Simulation summary

Cs2NiRhS4 in #13, -1% uniaxial strain along [010] | PBEsol+DMFT | largest lasting moment of a d shell in the paramagnet 0.665 μB | largest instantaneous moment of a d shell 1.216 μB | mass enhancement of the quasiparticles 1.913